{"compound": "Heusler Co2TiGa", "method": "revPBE", "Co spin magnetic moment ms [μB]": 0.65}
{"compound": "α-cobalt orthosilicate", "method": "DFT (LDA)", "Co spin magnetic moment ms [μB]": 2.27, "experiment": "ordered moment 3.87 μB (single crystal, for Co, Co1 site (4a), neutron diffraction)"}